r²SCAN with HSE06 band edges predicts that vanadium replacing Si in sinoite (Si2ON2) has a full width at half maximum of the emission band at 300 K for hole capture at charge -1 of 0.72 eV.

PBEsol predicts that MnIr2 (#65) has a ΔEf of -0.1 eV atom⁻¹.

HSE06 gives W2TaNbC4 (#47) (in the Ti2TaNbC4 lattice) a D(E) averaged from about 0.2 eV below to about 0.2 eV above EF of 0.332 states/eV per atom.

In the lab, YCrO3 (orthorhombic perovskite, Pnma) shows an ordered moment of 3 μB (for Cr, neutron diffraction). HSE06 gives YCrO3 (C2/c) a maximum absolute local magnetic moment on Cr (atomic-sphere integration) of 2.38 Bohr magnetons.

HSE06 gives Ga(Zn)-N(O) in InGaZnO4 (#10) (ordered mixed crystal) (remark: Ga_Zn–N_O(+4) may not be converged; shallow levels aren't counted) a most positive stable charge state of 4 e.

r²SCAN predicts that Fe4Al2O9 (#165) has a maximum atomic magnetic moment μ_max of 3.74 Bohr magnetons, a μ0M of 0.00 T and an E(lowest non-FM order) − E(FM) of -301 meV per magnetic atom.

r²SCAN gives BaSiI (#82) a modulus of rigidity of 7 GPa and an elastic modulus of 18 GPa.

r²SCAN predicts that UCoGa5 (#123) has a mean force-constant self-term for U of 221 N/m, a mean force-constant self-term for Co of 159 N/m and a mean force-constant self-term for Ga of 105 N/m.

r²SCAN gives MgAl2TeS6 (#15) a hull distance of 74 meV atom⁻¹, an E_coh per atom of 3.80 eV atom⁻¹, a density of 3.06 g/cm3 and a DFT+SOC formation energy of -0.903 eV atom⁻¹.

r²SCAN predicts that MnFeCoGe (F-43m) has a volume-normalised absorption cross-section of a small spherical particle in water over 400–700 nm of 6.9 μm²/μm³ and a volume-normalised absorption cross-section of a small spherical particle in water over 700–1350 nm of 4.4 μm²/μm³.

r²SCAN predicts that the (100) YbCoC2 surface (#38) (half a plane of Yb termination above CoC2) has an E_vac − EF of 2.0 eV.

HSE06 gives MgO (Fm-3m) a net spin moment of 0.0 μ_B/atom.

r²SCAN gives Cu3Au-type MnNi3 a ΔEf of -0.2 eV atom⁻¹.

r²SCAN predicts that TiO(SeO4) (#15) has a cell volume per atom of 13 A^3/atom.

r²SCAN gives NbMo5 (Cmmm) a plasma frequency along the a axis of 7.7 eV, a plasma energy ħω_p in the b direction of 7.4 eV and a plasma energy along the c axis of 7.4 eV.

r²SCAN+U predicts that the (11-1) facet of alpha-KMo2O2(PO4)(P2O7) (half a plane of K termination above O) has a mean surface excess energy per unit area of 0.45 J/m2, an E_CBM − ESS (lowest unoccupied surface state) of 0.17 eV and an isotropic part of the mean tensile surface stress of -0.4 N/m.

r²SCAN predicts that CoNi2Zn (#123) has a net spin moment of 0.0 μ_B/atom.

r²SCAN gives Hf2Zn2In (P4/mbm) a real part of the dielectric constant at a wavelength of 633 nm of 2.5 and a dielectric loss factor ε″ at 633 nm wavelength of 18.

HSE06 gives Rb3CaSn2Br9 (#164) a calculated minimum direct band gap of 2.59 eV, a calculated Eg (with SOC) of 2.44 eV and a calculated minimum vertical band gap in the presence of SOC of 2.44 eV.

r²SCAN predicts that Sc6Os7Al16 (Fm-3m) has a CIE 1976 lightness of 76, an a* value of 1, a colour coordinate b* of 7 and a C* of 7.

AMSET without the carriers' screening of phonons (r²SCAN's bands fitted to HSE06's, with spin-orbit coupling) predicts that MgIn2GeN4 (I-42m) has a p-type carrier mobility at 300 K computed with AMSET of 59 cm2/V·s, a p-type PF_max (AMSET, 300 K) of 8.6 μW/(cm K²), an AMSET thermopower at 300 K for 10¹⁹ cm⁻³ hole doping of 351 μV/K, a p-type zT_max at 300 K for an assumed κ_lat of 0.24, a second-best-axis μp at 300 K computed with AMSET of 56 cm2/V·s and a polar optical phonon scattering rate of holes in the pure crystal at 300 K of 17.5 per ps.

r²SCAN gives Sc2Ti3Co2 (#12) a maximum ρλ over the transport axes of 41.9 ×10⁻¹⁶ Ω m².

r²SCAN predicts that half-Heusler LiZnSb (at a temperature of 300 K) has a third-order force as a percentage of the second-order force for classical thermal displacements of 27, a 100 × τ_4ph⁻¹/τ_total⁻¹ for heat-carrying modes of 14 and a wave-like tunneling share of κL in percent of 1.

r²SCAN+rVV10 with HSE06 band edges predicts that the O(As) defect in InGa2As3 (#9) (Wyckoff site 4a, x = 0.36, y = 0.41, z = 0.11) has a transition level (+1/−1) above Ev of 0.66 eV and a transition level (+1/−1) below Ec of 0.35 eV.